DFT results

DFT (r2SCAN) run on Mg3Ni5Pt (R-3m) finished: unit-cell volume (hexagonal axes, Z = 6) = 726.8 Å³
PW91 run on baddeleyite-type HfO2 finished: unit-cell volume = 141.1 Å³, number of atoms in the cell = 12
WC run on BaSrMg4Ag6 (P6/mmm) finished: unit-cell volume = 274.0 Å³, number of formula units Z = 1
r2SCAN+rVV10 run on Na4ZnP2 (R-3m) finished: unit-cell volume (hexagonal axes) = 514.7 Å³, number of atoms in the cell = 21, volume per atom = 24.51 Å³